Calculated properties

PBEsol+SOC gives UPd2Al3 in P6/mmm (remark: not the ground state) a net moment per formula unit of 1.64 μB.

r2SCAN+U+rVV10 predicts that CaFeSi2O6 in C2/c has a total spin moment per formula unit of 0.00 μB.

r²SCAN gives Ca2MgP2 in Pmmn a magnetic moment per formula unit of 0.00 μB.

BLYP gives Mo3Sb7 in Im-3m a net moment of 0.00 μB/formula unit.

rev-vdW-DF2 predicts that MnGa2 in P6/mmm has a magnetic moment per formula unit of 0.00 μB.

r²SCAN predicts that SrPdCuAl5 in P4mm has a magnetic moment of 0.00 μB per formula unit.

LDA gives Nb2Cu3Al in P63/mmc a total magnetic moment of 0.00 μB per formula unit.

r²SCAN gives CuBeCr4Se8 in F-43m a net moment per formula unit of 11.16 μB.

r²SCAN gives Mg2FeIr2 in C2/m a total magnetic moment of 0.00 μB/formula unit.

r²SCAN gives Ag3P2Te in P21/c a magnetic moment of 0.00 μB/formula unit.

r²SCAN predicts that CoMnN2 in R3m has a total magnetic moment per formula unit of 0.00 μB.

PBEsol gives manganese diiodide in C2/m a net magnetic moment per formula unit of 0.00 μB.

r²SCAN predicts that Pt2ZrF8 in I422 has a total magnetic moment per formula unit of 0.00 μB.

PBE predicts that YPdGa2 in Cmcm has a total spin moment per formula unit of 0.00 μB.

r²SCAN gives Ta6SnGe in Pm-3 a magnetic moment of 0.00 μB/formula unit.

PBEsol predicts that RbUO3 in Pm-3m (remark: other calculations of this phase find no net moment) has a total magnetic moment of 1.0 μB per formula unit.

r2SCAN+rVV10 gives HgGeS in Cmc21 a net moment of 0.00 μB/formula unit.

r2SCAN+SOC gives Ti3Co2Cu in P4/mmm a total spin moment of 1.07 μB per formula unit.

r²SCAN predicts that KAu2Zn2 in I4/mmm has a magnetic moment of 0.00 μB/formula unit.

r2SCAN+U predicts that Ca5MgFe4(CO2)2(CO3)12 in P1 has a magnetic moment of 0.00 μB/formula unit.

r2SCAN+U+rVV10 gives K2Mn3Br8 in R-3m (remark: the magnetic order is undecided) a net magnetic moment of 15.00 μB/formula unit.

r²SCAN gives CuAl2Cr3S8 in R3m a net moment per formula unit of 0.00 μB.

r²SCAN predicts that L12 Ni3Sn has a magnetic moment of 0.00 μB per formula unit.

r²SCAN gives molybdenum monocarbide in I41md a net magnetic moment of 0.00 μB/formula unit.

r2SCAN+D4 predicts that iseite (Mn2Mo3O8) has a total magnetic moment of 0.00 μB per formula unit.

r²SCAN gives Na2HgBi in P4/mmm a magnetic moment of 0.00 μB per formula unit.

r2SCAN+rVV10 predicts that LiLuSe2 in R-3m has a total spin moment per formula unit of 0.00 μB.

r2SCAN+U predicts that Ni12Fe11TiO32 in R-3m (remark: the magnetic order is undecided) has a net moment of 4.00 μB/formula unit.

r²SCAN predicts that BaMn2As2 in I4/mmm has a total spin moment of 0.00 μB/formula unit.

LDA predicts that VRuCoIn in P4mm (remark: another spin order may be lower) has a net magnetic moment per formula unit of 0.92 μB.

r²SCAN predicts that ThZr2GeO8 in Cm has a total magnetic moment per formula unit of 0.00 μB.

r2SCAN+rVV10 gives KAlTeSe in C2/c a magnetic moment of 0.00 μB per formula unit.